According to PET-MAD-S 1.6 (machine-learned potential), ordered AgCl0.5Br0.5 in Fd-3m has a cell volume V of 1460 Å³ and a number of atoms in the cell of 64.
At the PET-OMat-S (machine-learned potential) level, SrFe2As2 in I4/mmm shows a cell volume V of 184.0 Å³ and a number of atoms in the cell of 10.
At the r²SCAN level, HfWC2 in P6_3/mmc shows a volume of the unit cell of 89.44 Å³ and a number of formula units Z of 2.
According to PBEsol, SnSbSe2 in P2_1/m has a unit cell volume (8 atoms) of 211.6 Å³.
At the r²SCAN level, SrCu2O2 in Fmmm shows a unit cell volume (Z = 4) of 269.0 Å³.
According to rev-vdW-DF2, Ga2AsSeI in Pmn2_1 has a unit cell volume (10 atoms) of 280.6 Å³.
According to PBE, NaBi3O4I2 in Cmcm has a unit cell volume of 892.0 Å³ and a number of atoms in the cell of 40.
At the r2SCAN+rVV10 level, BaLa7Bi8 in R-3m shows a cell volume (hexagonal axes, 48 atoms) of 1792 Å³.
At the r2SCAN+rVV10 level, zinc-blende BeTe shows a unit-cell volume (8 atoms) of 180.5 Å³.
At the PBEsol level, Au6AsPS6 in R3 shows a unit cell volume (hexagonal axes, 42 atoms) of 861.4 Å³.
According to r²SCAN, CoRh3 in Pm-3m has a unit-cell volume of 53.12 Å³, a number of atoms in the cell of 4 and a volume per atom of 13.28 Å³.
According to HSE06, Ti3W5 in Pmm2 has a cell volume V (8 atoms) of 129.0 Å³ and a volume per atom of 16.12 Å³.
According to MACE-MPA-0 (machine-learned potential), CuZnAlAs2 in Pmmm has a volume of the conventional unit cell of 103.4 Å³, a number of formula units Z of 1 and a volume per atom of 20.68 Å³.
At the r²SCAN level, Sc3FeC4 in Immm shows a unit cell volume (16 atoms) of 179.4 Å³ and a volume per atom of 11.21 Å³.
At the r²SCAN level, Zr4Sn in Imma shows a unit cell volume of 446.2 Å³, a number of formula units Z of 4 and a volume per atom of 22.31 Å³.
At the HSE06 level, CoAl4 in R-3m (remark: doubtful: the run may have ended in a false, metastable or unconverged electronic or spin state) shows a unit-cell volume (hexagonal axes, 15 atoms) of 222.7 Å³ and a volume per atom of 14.84 Å³.
According to PBEsol, HfTeHF in Pmmm has a volume of the unit cell (4 atoms) of 87.03 Å³.
At the SevenNet-0 (machine-learned potential) level, ordered Mg0.5Hg0.5S in Pna2_1 shows a volume of the unit cell of 402.2 Å³, a number of atoms in the cell of 16 and a volume per atom of 25.14 Å³.
At the rev-vdW-DF2 level, CuSnAl2S5 in P3m1 shows a unit cell volume (Z = 1) of 166.1 Å³.
At the PBE level, KScSTe in R3m shows a unit-cell volume (hexagonal axes, Z = 3) of 333.7 Å³.
At the r²SCAN level, Ba6IrPtAg2 in R3 shows a unit-cell volume (hexagonal axes, 30 atoms) of 1256 Å³ and a volume per atom of 41.86 Å³.
According to optB86b-vdW, TlGaS2 in I4/mcm has a cell volume V of 377.1 Å³ and a number of formula units Z of 4.
At the AM05 level, Pb3GeO6 in R-3 shows a unit cell volume (hexagonal axes) of 412.7 Å³ and a number of formula units Z of 3.
At the PBEsol level, ZnBe3Mo4N8 in Cm shows a cell volume V of 291.8 Å³, a number of atoms in the cell of 32 and a volume per atom of 9.120 Å³.
According to r²SCAN, Cs5ClI4 in Immm has a unit-cell volume of 1113 Å³ and a number of formula units Z of 2.
According to PBEsol, NaH2N in P2_1/m has a volume of the conventional unit cell (Z = 2) of 75.22 Å³ and a volume per atom of 9.403 Å³.
According to r²SCAN, TiPd2NiGe2 in P-4m2 has a conventional cell volume of 90.56 Å³, a number of formula units Z of 1 and a volume per atom of 15.09 Å³.
According to r2SCAN+rVV10, YB6 in Pm-3m has a unit cell volume of 68.18 Å³ and a number of atoms in the cell of 7.
According to AM05, Cd4SSe2Te in R3m has a volume of the conventional unit cell (hexagonal axes) of 697.8 Å³, a number of formula units Z of 3 and a volume per atom of 29.07 Å³.
According to PBEsol, Cu4GeSiSb4 in Amm2 has a unit cell volume of 394.5 Å³, a number of formula units Z of 2 and a volume per atom of 19.73 Å³.
At the r²SCAN level, BaSn2O3 in C2/c shows a unit-cell volume (Z = 4) of 501.9 Å³ and a volume per atom of 20.91 Å³.
At the PBEsol level, BaBi2O6 in P-31m shows a cell volume V (9 atoms) of 156.0 Å³.